Computed values

According to r2SCAN, Mg2RhAu in Fm-3m, No. 225 has a mean atoms-in-molecules (AIM) basin volume for Mg of 5.3 Å3, a mean atoms-in-molecules (AIM) basin volume for Rh of 24.9 Å3 and a mean atoms-in-molecules (AIM) basin volume for Au of 27.8 Å3.
According to r2SCAN+rVV10, As in P-3m1, No. 164 has an As 4s PDOS at E_F (states/eV/As atom) of 0.014 and an As 4p PDOS at E_F (states/eV/As atom) of 0.088.
According to r2SCAN with HSE06 band edges, the point defect N_O in TiSn3O8 in Immm, No. 71 (site 4h at 0 0.2 0.5, in the growth that favours it most) has a formation energy (charge +2, Fermi level at VBM) of 1.37 eV, a formation energy (charge 0, Fermi level at VBM) of 2.73 eV and a formation energy (charge -1, Fermi level at VBM) of 5.03 eV.
At the r2SCAN+rVV10 level, C6H4N2O5 in P212121, No. 19 shows a mean atoms-in-molecules (AIM) basin volume for C of 9.5 Å3, a mean atoms-in-molecules (AIM) basin volume for H of 4.5 Å3, a mean atoms-in-molecules (AIM) basin volume for O of 15.9 Å3 and a mean atoms-in-molecules (AIM) basin volume for N of 6.9 Å3.
At the r2SCAN level, Hf2Ta2Pd in I4/mmm shows a C11 of 236 GPa, a C12 of 124 GPa, a C13 of 130 GPa, a C33 of 225 GPa, a C44 of 70.9 GPa and a C66 of 74.1 GPa.
At the HSE06 + spin-orbit coupling level, holes in AgAlTeS in I212121, No. 24 shows a maximum power factor per unit relaxation time (PF/τ) at room temperature of 19 ×10¹⁰ W/(m K² s), a maximum power factor per unit relaxation time (PF/τ) at 600 K of 40 ×10¹⁰ W/(m K² s) and a maximum power factor per unit relaxation time (PF/τ) at 900 K of 51 ×10¹⁰ W/(m K² s).
According to r2SCAN+rVV10 with HSE06 band edges, a film of orthorhombic LaScO3(100) on cubic Si(110) has a ΔE_v (LaScO3 relative to Si) of -3.38 eV and a ΔE_c (LaScO3 relative to Si) of 1.35 eV. Measurements on the interface of Si with LaScO3 (amorphous) find a valence band offset of 2.5 eV (Si's edge is the higher, film, internal photoemission and photoconductivity) and a conduction band offset of 2 eV (LaScO3's edge is the higher, film, internal photoemission and photoconductivity).
At the r2SCAN level, BaCuF6 in R-3m, No. 166 shows a Ba 5d PDOS at E_F (states/eV/Ba atom) of 0.032, a Cu 3d PDOS at E_F (states/eV/Cu atom) of 1.35 and a F 2p PDOS at E_F (states/eV/F atom) of 0.50.